1. ScPtZn4 (Pmma): DFT-r2SCAN imaginary part of the interband dielectric function at 0.5 eV 69, imaginary part of the interband dielectric function at 0.75 eV 47, imaginary part of the interband dielectric function at 1 eV 35, imaginary part of the interband dielectric function at 1.25 eV 27, imaginary part of the interband dielectric function at 1.5 eV 24, imaginary part of the interband dielectric function at 2 eV 20
2. SrCaCu (C2/m): DFT-r2SCAN imaginary part of the interband dielectric function at 3 eV 3.4, imaginary part of the interband dielectric function at 5 eV 2.1
3. orthorhombic Zr6NbZn5 (Immm): DFT-r2SCAN imaginary part of the interband dielectric function at 0.5 eV 56, imaginary part of the interband dielectric function at 0.75 eV 29, imaginary part of the interband dielectric function at 1 eV 31, imaginary part of the interband dielectric function at 1.25 eV 30, imaginary part of the interband dielectric function at 1.5 eV 27, imaginary part of the interband dielectric function at 2 eV 24
4. monoclinic Ba3Ag2In3 (C2/m): DFT-r2SCAN imaginary part of the interband dielectric function at 0.5 eV 71, imaginary part of the interband dielectric function at 0.75 eV 47, imaginary part of the interband dielectric function at 1 eV 31, imaginary part of the interband dielectric function at 1.25 eV 25, imaginary part of the interband dielectric function at 1.5 eV 17, imaginary part of the interband dielectric function at 2 eV 11
5. orthorhombic La2Cu2Al (Immm): DFT-r2SCAN imaginary part of the interband dielectric function at 0.5 eV 68, imaginary part of the interband dielectric function at 0.75 eV 52, imaginary part of the interband dielectric function at 1 eV 39, imaginary part of the interband dielectric function at 1.25 eV 41, imaginary part of the interband dielectric function at 1.5 eV 31, imaginary part of the interband dielectric function at 2 eV 19
6. cubic HfNiIrSn (F-43m): DFT-r2SCAN imaginary part of the interband dielectric function at 3 eV 12, imaginary part of the interband dielectric function at 5 eV 16
7. tetragonal Sc3Ru2Sn (P4/mmm): DFT-r2SCAN imaginary part of the interband dielectric function at 3 eV 15, imaginary part of the interband dielectric function at 5 eV 10
8. monoclinic NiRuGe (Cm): DFT-r2SCAN imaginary part of the interband dielectric function at 0.5 eV 81, imaginary part of the interband dielectric function at 0.75 eV 53, imaginary part of the interband dielectric function at 1 eV 48, imaginary part of the interband dielectric function at 1.25 eV 37, imaginary part of the interband dielectric function at 1.5 eV 30, imaginary part of the interband dielectric function at 2 eV 24
9. hexagonal SrLaPt8B2 (P6/mmm): DFT-r2SCAN imaginary part of the interband dielectric function at 3 eV 15, imaginary part of the interband dielectric function at 5 eV 6.6
10. Cu2Au5Al (Pbam): DFT-r2SCAN imaginary part of the interband dielectric function at 0.5 eV 139, imaginary part of the interband dielectric function at 0.75 eV 45, imaginary part of the interband dielectric function at 1 eV 21, imaginary part of the interband dielectric function at 1.25 eV 13, imaginary part of the interband dielectric function at 1.5 eV 8.2, imaginary part of the interband dielectric function at 2 eV 6.4
11. orthorhombic Nb6Pd5Au (Immm): DFT-r2SCAN imaginary part of the interband dielectric function at 3 eV 15, imaginary part of the interband dielectric function at 5 eV 11
12. cubic TmBe13 (Fm-3c): DFT-r2SCAN imaginary part of the interband dielectric function at 0.5 eV 55, imaginary part of the interband dielectric function at 0.75 eV 19, imaginary part of the interband dielectric function at 1 eV 13, imaginary part of the interband dielectric function at 1.25 eV 15, imaginary part of the interband dielectric function at 1.5 eV 14, imaginary part of the interband dielectric function at 2 eV 17
13. trigonal Zr2Ni3CuAl2 (P3m1): DFT-r2SCAN imaginary part of the interband dielectric function at 0.5 eV 39, imaginary part of the interband dielectric function at 0.75 eV 42, imaginary part of the interband dielectric function at 1 eV 24, imaginary part of the interband dielectric function at 1.25 eV 15, imaginary part of the interband dielectric function at 1.5 eV 13, imaginary part of the interband dielectric function at 2 eV 16
14. YPt9In2 (P4/mmm): DFT-r2SCAN imaginary part of the interband dielectric function at 3 eV 14, imaginary part of the interband dielectric function at 5 eV 7.7
15. cubic CrMnCoSi (F-43m): DFT-r2SCAN imaginary part of the interband dielectric function at 0.5 eV 3.0, imaginary part of the interband dielectric function at 0.75 eV 40, imaginary part of the interband dielectric function at 1 eV 32, imaginary part of the interband dielectric function at 1.25 eV 29, imaginary part of the interband dielectric function at 1.5 eV 21, imaginary part of the interband dielectric function at 2 eV 20
16. monoclinic Ba2Zn4Ga (P21/m): DFT-r2SCAN imaginary part of the interband dielectric function at 3 eV 11, imaginary part of the interband dielectric function at 5 eV 4.1